CCuFe (space group C2/m) was studied in r2SCAN, where its unit-cell volume (108 atoms) equals 1179 Å³. Within r2SCAN, CsPu(PO4)2 (space group P-3) is found to have a unit-cell volume (12 atoms) of 208.9 Å³. CoPd2Zr (space group P4/mmm) was studied in MACE-MPA-0 (machine-learned potential), where its unit-cell volume equals 61.89 Å³, its number of formula units Z equals 1 and its volume per atom equals 15.47 Å³. Within r2SCAN, Cs2O7W2 (space group C2/c) is found to have a unit-cell volume (Z = 4) of 976.4 Å³ and a volume per atom of 22.19 Å³. Within HSE06+D3, Cu2O2Tl (space group Imma) is found to have a unit-cell volume of 290.0 Å³ and a number of formula units Z of 4. Within r2SCAN, HfHgS2 (space group P3m1) is found to have a unit-cell volume (Z = 1) of 107.2 Å³ and a volume per atom of 26.80 Å³. NaS2Ti (space group R-3m) was studied in PET-OMAD-S (machine-learned potential), where its unit-cell volume (hexagonal axes, Z = 3) equals 210.5 Å³ and its volume per atom equals 17.54 Å³. Within MS-B86bl, rock-salt TiC (space group Fm-3m) is found to have a unit-cell volume (Z = 4) of 81.72 Å³. Within r2SCAN, NdCu2Si2 (space group I4/mmm) is found to have a unit-cell volume of 163.7 Å³ and a number of formula units Z of 2. Au3Pt (space group P-6m2) was studied in optB88-vdW, where its unit-cell volume (Z = 1) equals 69.55 Å³. CaMn3O12V4 (space group Im-3) was studied in r2SCAN, where its unit-cell volume (40 atoms) equals 400.8 Å³. Within r2SCAN, Co2FeSi2 (space group Pmma) is found to have a unit-cell volume of 116.1 Å³, a number of atoms in the cell of 10 and a volume per atom of 11.61 Å³. AlInSe3 (space group R3m) was studied in r2SCAN, where its unit-cell volume (hexagonal axes, 15 atoms) equals 393.2 Å³ and its volume per atom equals 26.21 Å³. diamond-cubic Ge (space group Fd-3m) was studied in TPSS, where its unit-cell volume (8 atoms) equals 190.1 Å³. Within PET-MAD-S 1.6+D3(BJ) (machine-learned potential), In2Se4Zn (space group Aem2) is found to have a unit-cell volume of 749.4 Å³, a number of atoms in the cell of 28 and a volume per atom of 26.77 Å³. Within MACE-MPA-0 (machine-learned potential), CoSi2W (space group P4/mmm) is found to have a unit-cell volume (Z = 1) of 48.41 Å³ and a volume per atom of 12.10 Å³.